{"compound": "monoclinic Rb2Sc2USe6", "space_group": "C2/m", "method": "r2SCAN+rVV10", "distance to the next valence band of its spin [eV]": 0.00}
{"compound": "tetragonal Mg6CuIn", "space_group": "I4/mmm", "method": "r²SCAN", "resistivity times mean free path along worst axis [×10⁻¹⁶ Ω m²]": 10.5}
{"compound": "LiCoPaO4", "space_group": "Imma", "method": "r2SCAN+U shifted to the HSE06 gap", "refractive index at 589 nm (along a)": 1.88, "refractive index at 589 nm (along b)": 2.04, "refractive index at 589 nm (along c)": 2.04}
{"compound": "YSb3Te6", "space_group": "R3m", "system": "(0001) surface", "method": "r²SCAN", "surface energy [J/m2]": 0.06}
{"compound": "tetragonal MgNiRh4Al2", "space_group": "P4/mmm", "method": "r²SCAN", "interband ε2 (0.5 eV)": 26, "interband ε2 (0.75 eV)": 27, "interband ε2 (1 eV)": 35, "interband ε2 (1.25 eV)": 40, "interband ε2 (1.5 eV)": 32, "interband ε2 (2 eV)": 25}
{"compound": "tetragonal HgBeTe2", "space_group": "I-42d", "method": "a thermal average over PBEsol's bands (fitted to HSE06's, with spin-orbit coupling)", "electrons' conductivity mass on HSE06's bands [mₑ]": 0.195}
{"compound": "rhombohedral Bi2Ge3Te6", "space_group": "R-3m", "system": "holes in the valence band", "method": "HSE06 with spin–orbit coupling", "Seebeck coefficient at 300 K (doping 1e+18 per cm³) [μV/K]": 409, "Seebeck coefficient at 300 K (doping 1e+19 per cm³) [μV/K]": 278, "Seebeck coefficient at 300 K (doping 1e+20 per cm³) [μV/K]": 171}
{"compound": "orthorhombic La2Hg3", "space_group": "Cmcm", "method": "r²SCAN", "net magnetic moment [μB/atom]": 0.13}
{"compound": "triclinic PtH2Br4", "space_group": "P-1", "method": "r2SCAN+rVV10", "hole mass (at 9° from [110]) [m_e]": 0.87, "hole mass (at 26° from [1−10]) [m_e]": 2.1, "hole mass (at 8° from the normal to the ab plane) [m_e]": 6.7}
{"compound": "trigonal CsKThF6", "space_group": "P-31c", "method": "r²SCAN", "field gradient Vzz (Cs) [×10²¹ V/m²]": 2.58, "field gradient's asymmetry (Cs)": 0.00, "quadrupole coupling size (Cs) [MHz]": 0.214, "highest NQR line (Cs) [MHz]": 0.046, "field gradient Vzz (K) [×10²¹ V/m²]": 1.50, "field gradient's asymmetry (K)": 0.00}
{"compound": "monoclinic Mg5STe2Se2", "space_group": "Cm", "method": "evGW0@r2SCAN", "calculated band gap [eV]": 3.66}
{"compound": "AsF3", "space_group": "Pna21", "system": "at 4.5 GPa", "method": "HSE06+D3(BJ)", "lowest optical phonon at the zone centre (negative if imaginary) [cm⁻¹]": 33.19}